Task: estimate the PBEsol+DMFT at 600 K with a fixed double counting, paramagnetic result for rhombohedral Mn2NiPtSb2 (R3m).
Answer: computed paramagnetic-phase band gap from dynamical mean-field theory 0.0 eV, maximum instantaneous local moment along a single axis (DMFT) 3.99 μB and maximum single-axis long-lived local moment of the paramagnetic phase from DMFT 3.89 μB

Task: estimate the DFT (r2SCAN) result for orthorhombic Zr8Ni3Au (C222).
Answer: energy width ΔE of the hyperbolic window 0.00 eV and mean interband ε″ (800–2500 nm) 64

Q: What does r2SCAN+SOC give for tetragonal Na2CaBiH (P4/mmm)?
A: The spin-orbit-induced spin splitting in the valence band is 0.00 meV, the valence-band linear Rashba/Dresselhaus spin-splitting coefficient is 0.00 eV Å, the conduction-electron spin splitting is 0.00 meV and the conduction-band spin-splitting coefficient α is 0.00 eV Å.

Q: What does r2SCAN+rVV10 give for tetragonal K2MnSnTe4 (I-42m)?
A: The principal EFG component Vzz at the K site is 1.56 ×10²¹ V/m², the η of the EFG at K is 0.08, the magnitude of e²qQ/h at the K site is 2.27 MHz, the highest NQR transition frequency for K is 1.14 MHz, the principal EFG component Vzz at the Mn site is -1.15 ×10²¹ V/m² and the η of the EFG at Mn is 0.00.

Task: estimate the r2SCAN+rVV10 result for monoclinic KAgCuF6 (C2/c).
Answer: density 4.25 g/cm^3 and energy of cohesion 3.43 eV per atom

Task: estimate the r2SCAN+rVV10 result for triclinic VMoS4F (P1).
Answer: mean atomic volume 17.5 Å³/atom

Q: What does DFT (r2SCAN) give for monoclinic Ca3(SeO4)(TeO3)2 (P21)?
A: The principal EFG component Vzz at the Se site is -0.66 ×10²¹ V/m² and the η of the EFG at Se is 0.38.

Task: estimate the HSE06+SOC result for electrons in InBi (P4/nmm).
Answer: maximum PF/τ at 300 K 8.9 ×10¹⁰ W/(m K² s), maximum PF/τ at 600 K 29 ×10¹⁰ W/(m K² s) and maximum PF/τ at 900 K 39 ×10¹⁰ W/(m K² s)